Simulation summary

Ba2CoRuO6 (C2/m) by r²SCAN+U -> maximum phonon frequency 714 cm-1, average phonon frequency ⟨ω⟩ 317 cm-1, first-moment Debye temperature 608 K, width of the largest phonon bandgap 0 cm-1, vibrational zero-point energy 59.0 meV per atom, specific heat capacity at constant volume c_V (T = 298 K) 0.376 J/g·K
alpha-copper pyroarsenate by r2SCAN -> maximum phonon frequency 963 cm-1, frequency of the uppermost LO branch as q → 0 963 cm-1, average phonon frequency ⟨ω⟩ 387 cm-1, first-moment Debye temperature 742 K, width of the largest phonon bandgap 201 cm-1, vibrational zero-point energy 71.9 meV per atom
ordered AgIn0.5Ga0.5S2 (I-4) by r2SCAN -> maximum phonon frequency 368 cm-1, frequency of the uppermost LO branch as q → 0 368 cm-1, average phonon frequency ⟨ω⟩ 182 cm-1, first-moment Debye temperature 350 K, width of the largest phonon bandgap 36 cm-1, vibrational zero-point energy 33.9 meV per atom
C4H4BrCsN2O3 (P2_1/c) by r²SCAN+rVV10 -> maximum phonon frequency 3308 cm-1, frequency of the uppermost LO branch as q → 0 3308 cm-1, average phonon frequency ⟨ω⟩ 904 cm-1, first-moment Debye temperature 1735 K, width of the largest phonon bandgap 1207 cm-1, vibrational zero-point energy 168.2 meV per atom